Simulation summary

According to PBEsol+DMFT, tetragonal Zr6IrCo intermetallic (I4/mmm) (with the lattice vectors of Ti6IrCo) has an electronic specific heat coefficient Cel/T of 21.304 mJ/(mol K²). According to DFT-r2SCAN, tetragonal MgAu5Zn intermetallic (P4/mmm) has a convex hull distance ΔE_hull of 27 meV per atom, a cohesive energy of 3.18 eV/atom, a D(EF) of 0.29 per eV per atom, an unenhanced Sommerfeld coefficient γ of 4.83 mJ/(mol K²), a theoretical density of 14.41 g cm⁻³ and a spin-orbit-corrected formation energy per atom of -0.285 eV/atom. According to PBEsol+DMFT, hexagonal SmCo3B2 (samarium cobalt boride) (P6/mmm) (ε_[0001] = -3.6%, uniaxial) has an electronic specific heat coefficient Cel/T of 12.600 mJ/(mol K²). According to DFT-r2SCAN, monoclinic Ru2Sr2Ge2C (C2/m) has a convex hull distance ΔE_hull of 0.0 meV per atom, a cohesive energy of 5.04 eV/atom, a D(EF) of 0.31 per eV per atom, an unenhanced Sommerfeld coefficient γ of 5.11 mJ/(mol K²) and a theoretical density of 6.21 g cm⁻³.